First-principles data

[DFT-PBEsol] TiW₇ (Cmmm): unit cell volume (Z = 2) = 250.9 Å³
[PBE0] π-LuBO₃: unit cell volume = 628.8 Å³, number of formula units Z = 12
[RPBE] K2CuGa3Se6 (C2/c): unit cell volume (96 atoms) = 2776 Å³
[r²SCAN+rVV10] TlCdNpCl₆ (P3̄1c): unit cell volume = 561.6 Å³, number of atoms in the cell = 18, volume per atom = 31.20 Å³